Task: estimate the LDA+SOC result for Li2ThBi2 (P-3m1).
Answer: volume of the unit cell (Z = 1) 135.2 Å³ and volume per atom 27.05 Å³

Task: estimate the r²SCAN+rVV10 result for MnPtTe3 (P-3m1).
Answer: volume of the conventional unit cell (10 atoms) 267.7 Å³

Q: What does hybrid DFT (HSE06) give for Al3GaP3Sb (Amm2)?
A: The cell volume V is 359.4 Å³, the number of formula units Z is 2 and the volume per atom is 22.46 Å³.

Task: estimate the DFT (r2SCAN) result for Li3BiZn2O6 (C2/m).
Answer: unit cell volume (24 atoms) 241.2 Å³

Q: What does hybrid DFT (HSE06) give for Ge2SiO6 (C2)?
A: The unit cell volume (18 atoms) is 246.1 Å³.

Q: What does DFT (r2SCAN) give for Mg4La4Al3CdIn4 (P-43m)?
A: The unit-cell volume is 406.7 Å³, the number of formula units Z is 1 and the volume per atom is 25.42 Å³.

Q: What does MACE-MPA-0+D3(BJ) (machine-learned potential) give for LaBiO2S (I4mm)?
A: The unit cell volume (10 atoms) is 183.0 Å³ and the volume per atom is 18.30 Å³.

Q: What does DFT (PBE) give for ScGa (Pm-3m)?
A: The unit cell volume (2 atoms) is 37.79 Å³.

Q: What does DFT (r2SCAN) give for BaSr2Pb3SeS5 (Cm)?
A: The unit cell volume (24 atoms) is 688.9 Å³.

Q: What does DFT (r2SCAN) give for C11b molybdenum digermanide?
A: The volume of the conventional unit cell is 90.24 Å³, the number of atoms in the cell is 6 and the volume per atom is 15.04 Å³.

Task: estimate the DFT-LDA result for ZnSiS3 (R-3) (remark: doubtful: it relaxed to a cell whose proportions differ from the given one's by over 8%).
Answer: cell volume V (hexagonal axes, Z = 6) 494.5 Å³

Task: estimate the r²SCAN+rVV10 result for Ba3Ag2Sb4 (C2/m).
Answer: unit cell volume (18 atoms) 591.3 Å³

Q: What does r²SCAN+rVV10 give for Li2ICl (P3m1)?
A: The unit-cell volume is 103.4 Å³ and the number of formula units Z is 1.

Q: What does vdW-DF3-opt1 give for AlPTe2Se2 (P1) (remark: doubtful: it relaxed to a cell whose proportions differ from the given one's by over 8%)?
A: The unit cell volume is 170.0 Å³, the number of formula units Z is 1 and the volume per atom is 28.34 Å³.

Task: estimate the PET-MAD-S 1.6 (machine-learned potential) result for BaB2SnO6 (R-3).
Answer: volume of the conventional unit cell (hexagonal axes) 387.5 Å³, number of atoms in the cell 30 and volume per atom 12.92 Å³

Q: What does PET-OMat-S (machine-learned potential) give for Co3CuNi4 (Cm)?
A: The volume of the conventional unit cell is 174.7 Å³ and the number of atoms in the cell is 16.

Q: What does DFT-LDA give for In2SeBr4 (I4/mmm)?
A: The unit cell volume is 424.4 Å³ and the number of atoms in the cell is 14.

Task: estimate the PET-OMAD-S+D3(BJ) (machine-learned potential) result for Hf2ZrS6 (C2/m).
Answer: cell volume V (Z = 2) 365.7 Å³

Task: estimate the r²SCAN+rVV10 result for C3N (C2/m).
Answer: unit cell volume 131.0 Å³ and number of formula units Z 4

Q: What does DFT (r2SCAN) give for Na5LiCl6 (C2/m)?
A: The volume of the conventional unit cell (Z = 2) is 508.6 Å³.

Q: What does DFT (r2SCAN) give for NbNiCu2 (P4mm)?
A: The unit cell volume is 51.23 Å³ and the number of formula units Z is 1.

Task: estimate the DFT (PBEsol) result for rock-salt LaTe (Fm-3m).
Answer: unit-cell volume 260.9 Å³, number of atoms in the cell 8 and volume per atom 32.61 Å³

Task: estimate the DFT (r2SCAN) result for LiYCu2P2 (P-3m1).
Answer: cell volume V 89.77 Å³ and number of formula units Z 1

Q: What does PET-MAD-S 1.6 (machine-learned potential) give for YZr2Rh3 (P4/mmm)?
A: The unit cell volume is 112.2 Å³ and the number of formula units Z is 1.